Simulation summary

formula	space group	method	result
GeSi3Sn4	Pmm2	DFT-LDA	unit-cell volume 215.4 Å³; number of formula units Z 1
AuBaFS	P4/nmm	LAK	unit-cell volume (8 atoms) 175.2 Å³